Simulation summary

formula; symmetry; system; method; result
Cu2Si2As3P; C2; -; r2SCAN meta-GGA; "real part of the relative permittivity at 633 nm 0.65; ε″(633 nm) 3.1"
BaMnSiSe4; No. 11; -; r2SCAN+rVV10 shifted to the HSE06 gap; "589 nm refractive index along an indicatrix axis inclined at 49° to a 2.60; refractive index at 589 nm for light polarized at 33° to b 2.62; n(589 nm) at 23° from c 2.66"
Ti2MoAu; No. 225; -; EAM (force field); lowest Γ-point phonon frequency excluding acoustic modes (imaginary reported as negative) 128.8 cm-1
CaRuRhB2; No. 119; -; r2SCAN meta-GGA; "minimum Rh–B interatomic distance 2.08 angstrom; minimum Ru–B interatomic distance 2.08 angstrom; minimum Ca–B interatomic distance 3.11 angstrom"
B6NP5; No. 25; -; PET-OMat-S (machine-learned potential); lowest Γ-point phonon frequency excluding acoustic modes (imaginary reported as negative) 176.3 cm-1
PtS2 on PbI2; -; -; HSE06 with r2SCAN's spin-orbit shift; "theoretical band gap Eg of PbI2 2.54 eV; theoretical band gap Eg of PtS2 2.62 eV"
Fe0.75Rh0.25Ga3; P42/mnm; random alloy; r2SCAN meta-GGA; "mean nearest-neighbour Fe–Fe distance 2.79 angstrom; average Fe–Rh bond length 2.84 angstrom; average Fe–Ga bond length 2.42 angstrom; average Rh–Ga bond length 2.50 angstrom"
C22H24Cd2N10O12S2; P-1; -; r2SCAN+rVV10; "stiffness coefficient c45 0.8 GPa; stiffness coefficient c46 -2.3 GPa; stiffness coefficient c56 -0.5 GPa"
Sr4P2O(101) (I4/mmm)/SrMg2Sb2(0001) (P-3m1) heterojunction; -; -; r2SCAN+rVV10 with HSE06 band edges; "VBO (Sr4P2O relative to SrMg2Sb2) -0.86 eV; CBO (Sr4P2O relative to SrMg2Sb2) -0.25 eV"
HfFeRuSn; No. 216; temp. 600 K; r2SCAN meta-GGA; "upper cut-off frequency enclosing 50% of the integrated spectral thermal conductivity κ(ω) 92 cm-1; upper cut-off frequency enclosing 90% of the integrated spectral thermal conductivity κ(ω) 166 cm-1"
Sc2CoInC; No. 123; -; r2SCAN meta-GGA; theoretical energy gap 0.0 eV
YHfAg4; No. 123; -; r2SCAN meta-GGA; density of electronic states at εF 0.30 per eV per atom